First-principles data

r2SCAN gives ZrNb4VIr2 in P-4m2 a conventional cell volume of 135.3 Å³ and a number of formula units Z of 1.
LDA gives V3NbCo2 in P4/mmm (remark: doubtful) a conventional cell volume of 74.27 Å³ and a number of formula units Z of 1.